Calculated properties

formula  symmetry  method  remark  result
Pb2(NO3)F3  Cm  r2SCAN+rVV10  -  volume of the unit cell (Z = 2) 253.6 Å³; volume per atom 14.09 Å³
MoRu  Pmmn  DFT (r2SCAN)  -  volume of the unit cell (4 atoms) 58.73 Å³
ZrRuFeSn  P-43m  PET-OMat-S (machine-learned potential)  -  volume of the unit cell (Z = 4) 258.0 Å³
V2NiSb6  I4/m  DFT (r2SCAN)  -  volume of the unit cell (Z = 4) 736.9 Å³
K3RbMgAs2  R3m  SevenNet-0 (machine-learned potential)  -  volume of the unit cell (hexagonal axes) 856.4 Å³; number of atoms in the cell 21
ordered LaCuZn0.5Cd0.5  P-3m1  DFT (r2SCAN)  -  volume of the unit cell (12 atoms) 273.5 Å³
Cd2SSe  R3m  Stillinger-Weber (force field)  -  volume of the unit cell (hexagonal axes) 314.8 Å³; number of formula units Z 3
Co2Ni2Pd  R-3m  DFT-PBEsol  -  volume of the unit cell (hexagonal axes) 171.5 Å³; number of atoms in the cell 15
L11 PtPd  R-3m  EAM (force field)  -  volume of the unit cell (hexagonal axes, 6 atoms) 88.36 Å³
TiFeBeSi  F-43m  DFT (r2SCAN)  -  volume of the unit cell (16 atoms) 176.3 Å³; volume per atom 11.02 Å³
Au2MgSiS3Se  Cm  DFT-PBEsol  -  volume of the unit cell 339.7 Å³; number of atoms in the cell 16; volume per atom 21.23 Å³
Sc3SnN2  P63/mmc  r2SCAN+rVV10  -  volume of the unit cell (12 atoms) 178.6 Å³
calcium cyanamide (CaCN2)  R-3m  DFT (r2SCAN)  -  volume of the unit cell (hexagonal axes) 174.7 Å³; number of atoms in the cell 12
Hf3Zr2N4  C2/m  DFT (r2SCAN)  -  volume of the unit cell (18 atoms) 236.0 Å³; volume per atom 13.11 Å³
LiMn2GaO4  I-42m  DFT-PBEsol  not the ground state  volume of the unit cell (Z = 2) 191.8 Å³
Sc6YBiO12  R-3  HSEsol  -  volume of the unit cell (hexagonal axes, 60 atoms) 759.0 Å³